Simulation summary

| Formula | Symmetry | Case | Functional | Remark | Result |
|---|---|---|---|---|---|
| La<sub>2</sub>MgWO<sub>6</sub> | P-1 | - | r²SCAN+U | has imaginary modes | lowest phonon frequency ω<sub>min</sub> (imaginary shown as negative) -69 cm^-1; high-frequency edge of the phonon DOS 725 cm^-1 |
| crystalline Mo<sub>3</sub>ScN<sub>4</sub> deposited on amorphous Al<sub>2</sub>O<sub>3</sub>, with 7 O/nm² at the interface | - | - | r²SCAN with HSE06 band edges | a learned potential made the glass; doubtful | Schottky barrier to the valence band 2.369 eV |
| Zr<sub>6</sub>C<sub>2</sub>NS<sub>3</sub> | C2/m | - | DFT (r2SCAN) | - | formation energy per atom -1.58 eV atom⁻¹ |
| double perovskite La<sub>2</sub>NiTiO<sub>6</sub> | - | at 600 K | r²SCAN+U | - | phonon thermal conductivity (κ<sub>ph</sub>) 2.3 W/(m·K); lattice contribution to thermal conductivity in the isotopically pure limit 2.3 W/(m·K); κ<sub>ph</sub> with boundary scattering for 100 nm grains 1.9 W/(m·K); phononic thermal diffusivity 0.73 mm²/s; ρc_v 3.20 MJ/(m³ K); C<sub>v</sub>-weighted anharmonic phonon linewidth as % of frequency 6.4 |